DFT results

PET-OMAD-S (machine-learned potential) gives rhombohedral Sc<sub>3</sub>Zr<sub>2</sub>N<sub>4</sub> in R-3m, rhombohedral a Voigt–Reuss–Hill shear modulus of 94.89 GPa, a polycrystalline Young's modulus (Hill) of 238.9 GPa, a c<sub>11</sub> of 330.9 GPa, a c<sub>12</sub> of 92.58 GPa, a c<sub>13</sub> of 85.91 GPa and a c<sub>33</sub> of 296.7 GPa.
r2SCAN with HSE06 band edges predicts that P<sub>N</sub> in triclinic Sr<sub>2</sub>CrN<sub>3</sub> in P-1, triclinic (2i position, fractional coordinates 0.13, 0.35, 0.74) has a charge-state transition level (0/1−) referenced to the VBM of 1.49 eV and a charge-state transition level (0/1−) under the CBM of 0.46 eV.
r2SCAN meta-GGA predicts that tetragonal NiAlTeO<sub>6</sub> in P4<sub>2</sub>nm, tetragonal has a T<sub>MFA</sub> of 97 K and a Weiss constant θ of -107 K.
r2SCAN meta-GGA predicts that monoclinic K<sub>2</sub>NbF<sub>7</sub> in P2<sub>1</sub>/c, monoclinic has an rms displacement of F along the a axis at 298 K of 0.171 Å, a b-axis RMS displacement of F at 298 K of 0.170 Å and a √⟨u_c²⟩ of F at 298 K of 0.168 Å.
r2SCAN meta-GGA predicts that orthorhombic CrBON in Pmc2<sub>1</sub>, orthorhombic has a NN B–N separation of 1.51 Å, a NN B–O separation of 1.59 Å and a NN Cr–N separation of 1.97 Å.
r2SCAN meta-GGA predicts that orthorhombic LaMg<sub>4</sub> in Immm, orthorhombic has an electron population outside the atomic regions per formula unit of 0.27.
r2SCAN meta-GGA gives rhombohedral BaMgAgGa in R3m, rhombohedral a volume per atom of 28.4 A^3/atom.
HSE06, corrected for spin-orbit coupling gives cubic Na<sub>2</sub>Te in Fm-3m, cubic a theoretical E<sub>g</sub> of 2.62 eV.
r2SCAN meta-GGA gives rhombohedral SrAg<sub>4</sub>Sb<sub>2</sub> in R-3m, rhombohedral a formation energy of -0.36 eV/atom.
r2SCAN+rVV10 gives PbFCl-type BiOBr (at a temperature of 300 K) a median speed of the phonons responsible for heat conduction along the hardest heat-flow direction of 0.91 km/s and a median relaxation time τ of the heat carriers in the most thermally resistive direction of 10 ps.
r2SCAN linear response gives rhombohedral Mn<sub>2</sub>CrOsO<sub>6</sub> in R3, rhombohedral a θ<sub>CW</sub> (linear response) of -536 K.
the study of adsorption in HSE06 (starting from r2SCAN's structures) predicts that the (10-10) surface of CaCu5 in P6/mmm has a hybrid-DFT (HSE06) adsorption energy for *H of -0.654 eV.
HSE06+D3 predicts that GaS2 in P-1 has a net magnetic moment μ of 0.00 Bohr magnetons per atom.
r2SCAN+rVV10 shifted to the HSE06 gap predicts that monoclinic AgAlTeSe in Cc, monoclinic has a n(0) of 2.60, an optical permittivity ε<sub>opt</sub> of 6.75, a 589 nm refractive index of 2.85, a Δn(λ → ∞) of 0.062, a birefringence at a wavelength of 589 nm of 0.073 and a direct absorption edge (α = 1 μm⁻¹) of 2.38 eV.
r2SCAN meta-GGA predicts that orthorhombic Th<sub>2</sub>NiB<sub>10</sub> in Pbam, orthorhombic has an elastic constant C<sub>44</sub> of 138 GPa, an elastic constant C<sub>55</sub> of 141 GPa and an elastic constant C<sub>66</sub> of 211 GPa.
r2SCAN+rVV10 gives the ML TiS<sub>3</sub>/NbS<sub>2</sub> interface a rigid work of separation of 0.311 J/m^2, an equilibrium interlayer distance d<sub>eq</sub> of 3.285 Å, a WF of the contact of 6.243 eV and a vacuum level (VL) shift due to the added sheet of -0.596 eV.